r²SCAN run on Sr7ZrSi6O21 (No. 148) finished: conventional cell volume (hexagonal axes, 105 atoms) = 1526 Å³
PET-OMAD-S (machine-learned potential) run on ordered Ge0.125Si0.875 (No. 25) finished: cell volume V = 162.5 Å³, number of atoms in the cell = 8
r2SCAN+D4 run on BiCuS2 (Pnma) finished: cell volume V = 346.2 Å³, number of atoms in the cell = 16
PET-OMat-S (machine-learned potential) run on Na2PtS2 (No. 36) finished: volume of the conventional unit cell = 412.4 Å³, number of formula units Z = 4, volume per atom = 20.62 Å³
GGA-PBE run on Hf3P2S3 (No. 189) finished: unit cell volume = 156.0 Å³, number of atoms in the cell = 8, volume per atom = 19.51 Å³
GGA-PBEsol run on Al4PAsBiSb (No. 6) finished: conventional cell volume (16 atoms) = 413.8 Å³, volume per atom = 25.86 Å³
r2SCAN+rVV10 run on C15 KBi2 finished: volume of the conventional unit cell (24 atoms) = 840.7 Å³, volume per atom = 35.03 Å³
rVV10 run on LaBr3 (No. 63) finished: volume of the conventional unit cell (16 atoms) = 498.8 Å³
GGA-PBEsol run on BaCaZnNSb (No. 11) finished: cell volume = 243.3 Å³, number of formula units Z = 2
GGA-PBEsol run on roquesite (CuInS2) finished: conventional cell volume = 332.5 Å³, number of formula units Z = 4, volume per atom = 20.78 Å³
PBE+U run on EuAlF4Cl (No. 59) finished: unit cell volume (14 atoms) = 219.4 Å³, volume per atom = 15.67 Å³
r²SCAN run on CoBeSi (Pnma) finished: unit cell volume (Z = 4) = 131.6 Å³, volume per atom = 10.97 Å³
HSE12s run on CaZr2Ir2 (No. 69) finished: volume of the conventional unit cell = 445.5 Å³, number of atoms in the cell = 20
r2SCAN+rVV10 run on Ba2BiNbO6 (No. 148) finished: volume of the conventional unit cell (hexagonal axes, Z = 3) = 468.6 Å³
PBE+D3(BJ) run on Al3B5N8 (P3m1) finished: conventional cell volume = 155.7 Å³, number of formula units Z = 1
r²SCAN run on BaFe2TiO6 (No. 146) finished: unit cell volume (hexagonal axes) = 353.4 Å³, number of atoms in the cell = 30
GGA-PBEsol run on AuBiIn (No. 216) finished: cell volume V = 311.9 Å³, number of atoms in the cell = 12
r²SCAN run on Gd(HF)(BF4)2F (No. 11) finished: unit cell volume = 322.0 Å³, number of formula units Z = 2
HSE06+D3 run on WBS3 (No. 160) finished: conventional cell volume (hexagonal axes, Z = 6) = 459.6 Å³
vdW-DF3-opt1 run on Ru2CoNiAl4 (No. 99) finished: conventional cell volume = 100.2 Å³, number of atoms in the cell = 8, volume per atom = 12.53 Å³
SevenNet-0 (machine-learned potential) run on Hf2Nb3MoN6 (No. 38) finished: conventional cell volume (Z = 2) = 265.6 Å³, volume per atom = 11.07 Å³
r2SCAN+rVV10 run on Yb3SnO (No. 221) finished: volume of the conventional unit cell = 105.8 Å³, number of formula units Z = 1
MACE-MPA-0 (machine-learned potential) run on RbAsI4O12 (No. 5) finished: unit cell volume = 707.1 Å³, number of atoms in the cell = 36
r2SCAN+rVV10 run on LiSbP2Se6 (No. 4) finished: unit cell volume (Z = 2) = 498.2 Å³, volume per atom = 24.91 Å³
GGA-PBE run on La4CrGa6Ge6 (No. 229) finished: unit cell volume (Z = 2) = 710.9 Å³, volume per atom = 20.91 Å³
r²SCAN run on RbNaH2I4 (No. 23) finished: cell volume V (16 atoms) = 579.3 Å³
r2SCAN+D3(BJ) run on Zr2PtS6 (No. 12) finished: conventional cell volume = 393.2 Å³, number of formula units Z = 2, volume per atom = 21.85 Å³
SevenNet-0 (machine-learned potential) run on ordered MgS0.5Se0.5 (No. 115) finished: unit-cell volume = 100.1 Å³, number of atoms in the cell = 4, volume per atom = 25.02 Å³
GGA-PBEsol run on SnGe3 (No. 5) finished: unit cell volume = 614.5 Å³, number of formula units Z = 6
r²SCAN run on K3Tb2YO6 (No. 12) finished: cell volume V (Z = 2) = 387.8 Å³
PET-MAD-S 1.6+D3(BJ) (machine-learned potential) run on ordered In0.75Ga0.25Sb (No. 38) finished: cell volume (16 atoms) = 526.7 Å³
MACE-MPA-0 (machine-learned potential) run on ScLuTa2O8 (No. 3) finished: cell volume V = 147.9 Å³, number of atoms in the cell = 12